SrCa<sub>3</sub>Mg<sub>4</sub> [#123] by PET-OMat-S (machine-learned potential) (remark: without LO-TO splitting) -> highest Γ-point phonon frequency 191 cm-1
ScZr2Ge6 [P6/mmm] by LAK (remark: doubtful: it includes the strain energy of another functional's geometry) -> heat of formation -0.04 eV atom⁻¹
PbTi<sub>3</sub>O<sub>7</sub> [#11], Bi<sub>Pb</sub> defect by r2SCAN with HSE06 band edges (remark: further charges may be stable) -> number of unpaired electrons per defect of charge +1 0.00, number of unpaired electrons per defect of charge 0 1
CuAl [I41/amd] by DFT (r2SCAN) -> N_3d(E<sub>F</sub>) of Cu in states/(eV·Cu atom) 0.12, N_3p(E<sub>F</sub>) of Al in states/(eV·Al atom) 0.25
La2Ag2O2TeS [P4mm] by DFT (r2SCAN) -> conduction-band effective mass parallel to the ab plane 0.38 m_e, effective electron mass in the c direction 0.41 m_e
Zr<sub>5</sub>SiSb<sub>3</sub> [#193] by DFT (r2SCAN) (remark: metallic, and in good metals electrons carry most of the heat) -> electronic part of the thermal conductivity at 300 K derived from the electrical resistivity via the W–F law 13 W m-1 K-1, K/G 1.64, speed of longitudinal sound waves 5.44 km/s, shear-wave speed c<sub>s</sub> 3.16 km/s, mean sound velocity v<sub>m</sub> 3.50 km/s, T<sub>D</sub> 378 K, theoretical minimum κ<sub>L</sub> 0.86 W m-1 K-1
C6H10Br2Cl2CuN8 [P21/c] by r2SCAN+rVV10 shifted to the HSE06 gap -> n(0) 1.81, electronic contribution to the dielectric constant 3.26, real part of the complex refractive index at 589 nm 1.88, static electronic birefringence 0.110, birefringence at 589 nm 0.123, photon energy at which the direct absorption coefficient reaches 1 μm⁻¹ 2.84 eV
Ba2La2InGa3Al4 [I4mm], on the lattice of Ba2Sr2InGa3Al4 by PET-OMat-S (machine-learned potential) (remark: without LO-TO splitting) -> highest Γ-point phonon frequency 258 cm-1